DFT results

DFT (r2SCAN) run on InScO3 [R3c] finished: 298.15 K entropy = 93.40 J/(mol K)
r2SCAN+rVV10 run on non-crystalline 19.5Ga2O3-37.6SnO2-14.8In2O3-28.2ZnO (mol%) (remark: a learned potential made the glass) finished: lattice vibrational entropy at 300 K = 2.50 k_B per atom, zero point energy EZP = 65.7 meV per atom
r2SCAN+U run on MgAlCrO4 [Imma] finished: heat capacity Cv at 50 K = 4.9 J/(mol K), heat capacity Cv at 100 K = 25.9 J/(mol K), heat capacity Cv at 200 K = 82.6 J/(mol K), heat capacity Cv at 298 K = 119.0 J/(mol K), heat capacity Cv at 600 K = 157.5 J/(mol K), heat capacity Cv at 1000 K = 168.0 J/(mol K)
PBEsol+DMFT run on Ta2CoPt2CuAl2 [P-4m2] finished: Sommerfeld constant = 28.896 mJ/(mol K²)
DFT (r2SCAN) run on YZrAu4 [P4/mmm] finished: ΔE_hull = 4 meV per atom, E_coh = 4.69 eV atom⁻¹, total density of states (TDOS) at EF = 0.33 per eV per atom, Sommerfeld constant without mass enhancement = 4.62 mJ/(mol K²), ρ = 13.59 g/cm^3, formation energy E_f calculated with spin–orbit coupling (SOC) = -0.797 eV atom⁻¹
r2SCAN+rVV10 run on Mn2TaS6 [C2/m] finished: ΔE_hull = 30 meV per atom, E_coh = 4.66 eV atom⁻¹, total density of states (TDOS) at EF = 0.19 per eV per atom, Sommerfeld constant without mass enhancement = 4.05 mJ/(mol K²), ρ = 4.58 g/cm^3, formation energy E_f calculated with spin–orbit coupling (SOC) = -0.910 eV atom⁻¹
DFT (r2SCAN) run on YPtGa [Pnma] finished: heat capacity Cv at 50 K = 30.6 J/(mol K), heat capacity Cv at 100 K = 56.1 J/(mol K), heat capacity Cv at 200 K = 69.3 J/(mol K), heat capacity Cv at 298 K = 72.3 J/(mol K), heat capacity Cv at 600 K = 74.1 J/(mol K), heat capacity Cv at 1000 K = 74.7 J/(mol K)
r2SCAN+rVV10 run on Eu4OCl6 [P63mc] finished: phonon entropy Sph(50 K) = 62 J/(mol K), phonon entropy Sph(100 K) = 164 J/(mol K), phonon entropy Sph(200 K) = 317 J/(mol K), phonon entropy Sph(298 K) = 417 J/(mol K), phonon entropy Sph(600 K) = 603 J/(mol K), phonon entropy Sph(1000 K) = 742 J/(mol K)